Calculated properties

Ta5WCo4 (space group #123) by EAM (force field) → volume of the unit cell 147.6 Å³, number of formula units Z 1
BaCN2 (space group #166) by r²SCAN+rVV10 → volume of the unit cell (hexagonal axes) 242.0 Å³, number of formula units Z 3, volume per atom 20.17 Å³
Nb4Mn (space group #87) by r²SCAN+rVV10 → volume of the unit cell 164.1 Å³, number of atoms in the cell 10, volume per atom 16.41 Å³
WSSe (space group #164) by PET-OMat-S+D3(BJ) (machine-learned potential) → volume of the unit cell (6 atoms) 112.8 Å³, volume per atom 18.80 Å³
Ru3Ir (space group #194) by r²SCAN → volume of the unit cell (Z = 2) 109.3 Å³, volume per atom 13.66 Å³
wurtzite InSb by MS-PBEl → volume of the unit cell (Z = 2) 142.2 Å³
Fr2InCl4 (space group I4/mmm) by r²SCAN+rVV10 → volume of the unit cell (14 atoms) 499.5 Å³
Lu8Bi7VO32 (space group #5) by r²SCANh → volume of the unit cell (96 atoms) 1188 Å³
AlSeCl (space group #62) by r²SCAN+rVV10 → volume of the unit cell (12 atoms) 308.5 Å³, volume per atom 25.71 Å³
LaGe (space group #62) by r²SCAN → volume of the unit cell 216.0 Å³, number of formula units Z 4, volume per atom 27.00 Å³
Sr2ZrIrO6 (space group #87) by r²SCAN → volume of the unit cell 261.0 Å³, number of formula units Z 2
Sn3Si4Ge2C3 (space group #8) by r²SCAN → volume of the unit cell 444.2 Å³, number of formula units Z 2
Nb2CuC (space group #166) by HSE06 → volume of the unit cell (hexagonal axes) 166.5 Å³, number of formula units Z 3
RhNi5Al6 (space group #123) by MACE-MPA-0 (machine-learned potential) → volume of the unit cell 147.3 Å³, number of formula units Z 1
CdSc2Ga4TiO12 (space group #2) by r²SCAN → volume of the unit cell (Z = 2) 472.0 Å³, volume per atom 11.80 Å³
Cu2ZrTe3 (space group #44) by PBEsol → volume of the unit cell 333.0 Å³, number of formula units Z 2